According to DFT (r2SCAN), Pb2BiSbO6 [R-3, No. 148] has an E_form of -1.4 eV atom⁻¹.
According to DFT (PBE), TaRu2Al [P4/mmm, No. 123] has an E_form of -0.7 eV atom⁻¹.
At the DFT (PBEsol) level, TaNbSi2 [Fm-3m] shows an E_form of -0.2 eV atom⁻¹.
According to DFT (r2SCAN), Gd2Mo2C2N [C2/m, No. 12] has an E_form of -0.7 eV atom⁻¹.
At the DFT (PBEsol) level, Na5AgTe3 [Imm2, No. 44] shows an E_form of -0.7 eV atom⁻¹.
According to DFT (r2SCAN), KTcCl4 [Cm] has an E_form of -1.4 eV atom⁻¹.
According to DFT (PBE), TlCa2I5 [Cc, No. 9] has an E_form of -1.4 eV atom⁻¹.
At the DFT (r2SCAN) level, LiMgSb [P4/nmm, No. 129] shows an E_form of -0.6 eV atom⁻¹.
At the DFT (LDA) level, AgBiO2 [R-3m, No. 166] (remark: doubtful: it includes the strain energy of another functional's geometry) shows an E_form of -0.8 eV atom⁻¹.
According to DFT (r2SCAN), BSeBr [Pnma, No. 62] has an E_form of -0.3 eV atom⁻¹.
At the r2SCAN+rVV10 level, BaCdO2 [P3121, No. 152] shows an E_form of -2.0 eV atom⁻¹.
At the DFT (PBE) level, TlAsO3 [Pbcm, No. 57] shows an E_form of -1.1 eV atom⁻¹.
At the r2SCAN+U level, KU4O9(OH)3 [R3, No. 146] shows an E_form of -2.8 eV atom⁻¹.
At the r2SCAN+D4 level, Li2LuBiI6 [P21/m, No. 11] shows an E_form of -1.2 eV atom⁻¹.
According to DFT (r2SCAN), Y2BiO2 [I4/mmm] has an E_form of -2.9 eV atom⁻¹.
At the DFT (r2SCAN) level, NiCuAl2 [P-6m2, No. 187] (remark: doubtful: it includes the strain energy of another functional's geometry) shows an E_form of -0.3 eV atom⁻¹.
At the DFT (PBE) level, LiFeSi2O6 [C2/c] shows an E_form of -2.3 eV atom⁻¹.
According to rev-vdW-DF2, TlAs4O6F [P1, No. 1] has an E_form of -1.3 eV atom⁻¹.
At the r2SCAN+U level, MnPdO3 [Fddd, No. 70] shows an E_form of -1.1 eV atom⁻¹.
At the hybrid DFT (HSE06) level, zinc-blende GaSb [F-43m] shows an E_form of -0.3 eV atom⁻¹. In the lab, GaSb (F-43m) shows a formation enthalpy of -0.217 eV/atom (298 K).
According to DFT (r2SCAN), Rh2IrO6 [P42/mnm, No. 136] has an E_form of -1.0 eV atom⁻¹.
According to DFT (r2SCAN), Ir2Cu5Al8 [P4/mmm, No. 123] has an E_form of -0.4 eV atom⁻¹.
According to DFT (PBE), LaRu2Si2 [I4/mmm] has an E_form of -0.9 eV atom⁻¹.
According to r2SCAN+D4, AlC2N3Te [Pmmn, No. 59] has an E_form of 0.0 eV atom⁻¹.
According to DFT (LDA), Li3In [P4/mmm, No. 123] has an E_form of -0.3 eV atom⁻¹.
At the DFT (r2SCAN) level, EuSF [P4/nmm, No. 129] shows an E_form of -2.9 eV atom⁻¹.
According to DFT (r2SCAN), Li5BiO4 [P21/m, No. 11] has an E_form of -1.8 eV atom⁻¹.
At the DFT (r2SCAN) level, LiCaSb [P63mc] shows an E_form of -1.1 eV atom⁻¹.
At the r2SCAN+rVV10 level, Hg2WS2 [P3m1, No. 156] shows an E_form of -0.5 eV atom⁻¹.
At the r2SCAN+rVV10 level, K4MnSCl4 [P3m1, No. 156] shows an E_form of -2.0 eV atom⁻¹.
At the r2SCAN+rVV10 level, Ba2Al2GeSi [P-6m2] shows an E_form of -0.5 eV atom⁻¹.
According to DFT (r2SCAN), Lu6MgNi2 [Immm, No. 71] has an E_form of -0.2 eV atom⁻¹.